DFT results

PbVO3Cl (Pnma) by LAK → unit cell volume (24 atoms) 399.8 Å³
Ge7 Sn1 (P3m1) by GFN1-xTB (tight binding) → unit-cell volume 201.7 Å³, number of formula units Z 1, volume per atom 25.22 Å³
Mo2 Ta2 W3 (R-3m) by DFT (r2SCAN) → unit cell volume (hexagonal axes, Z = 3) 342.2 Å³, volume per atom 16.29 Å³
Ag1 In2 Ni1 (P-3m1) by DFT (r2SCAN) → unit cell volume (4 atoms) 79.81 Å³
W2C (P-31m) by PET-OMat-S (machine-learned potential) → volume of the unit cell 114.1 Å³, number of formula units Z 3
C1 Hf3 N5 Zr3 (Cm) by TPSS → volume of the unit cell 288.5 Å³, number of formula units Z 2
BiTe2Br4 (P-1) by PET-OMat-S+D3(BJ) (machine-learned potential) → unit cell volume (14 atoms) 498.7 Å³
Ge1 Si3 Ti2 (C2) by DFT (PBEsol) → cell volume V 171.1 Å³, number of formula units Z 2
Ru4 V5 W1 (P4/mmm) by r2SCAN+rVV10 → unit-cell volume (10 atoms) 134.5 Å³
Cl4 Rb1 Sn1 Tl1 (I4mm) by r2SCAN+rVV10 → unit cell volume 479.4 Å³, number of formula units Z 2
Ge1 Ir3 (I4/mcm) by SevenNet-0 (machine-learned potential) → volume of the unit cell (16 atoms) 232.0 Å³
CrB-type YGe (Cmcm) by HISS → unit-cell volume 180.0 Å³, number of atoms in the cell 8
Cd1 Pb3 S4 (R-3m) by PET-OMat-S (machine-learned potential) → volume of the conventional unit cell (hexagonal axes) 609.5 Å³, number of formula units Z 3
HfZrC2 (R-3m) by SevenNet-l3i5 (machine-learned potential) → cell volume (hexagonal axes) 154.8 Å³, number of atoms in the cell 12
B1 C1 Mn4 (P4/mbm) by DFT (r2SCAN) → unit cell volume 202.3 Å³, number of formula units Z 4, volume per atom 8.427 Å³
ZnMoN2 (P63mc) by r2SCANh → unit cell volume (8 atoms) 83.28 Å³, volume per atom 10.41 Å³